First-principles data

compound & symmetry & case & method & remark & average electron effective mass [m_e] \\
\hline
K2GeBr4 & No. 12 & - & rev-vdW-DF2 & doubtful & 0.55 \\
Y5As2O10Br & No. 12 & - & DFT-r2SCAN & - & 1.50 \\
Mg6GeO8 & No. 225 & -1.6% biaxial strain parallel to (001) & DFT-HSE06 & - & 0.37 \\
Ca2GeF8 & No. 12 & with the lattice vectors of Sr2GeF8 & DFT-PBEsol & - & 0.72 \\
PbMgCdF6 & P-31c & - & DFT-r2SCAN & - & 0.69 \\
Cd2InSbO6 & No. 146 & +1.5% uniaxial strain parallel to [0001] & DFT-PBEsol & - & 0.15 \\
Ga4GeSb2Se & No. 121 & - & r²SCAN+rVV10 & - & 0.09 \\
Rb2ThO3 & C2/m & - & DFT-r2SCAN & - & 0.50 \\
C6H4F2O & No. 19 & - & r²SCAN+rVV10 & - & 4.80 \\
C10H6Te2 & No. 2 & - & r²SCAN+D3(BJ) & - & 1.69 \\
Mg2SeTe & P4/mmm & - & rev-vdW-DF2 & - & 0.21 \\
Rb2CuBr3 & No. 62 & - & r²SCAN+rVV10 & - & 0.36 \\
Ti3Pt3Ge2Si & No. 44 & - & DFT-PBEsol & doubtful & 0.53 \\
C11H13BrN2O2 & No. 4 & - & r²SCAN+rVV10 & - & 2.20 \\
K5NbO5 & No. 15 & - & DFT-r2SCAN & - & 0.61 \\
orthorhombic NaTaO3 & Pnma & - & DFT-r2SCAN & - & 0.55 \\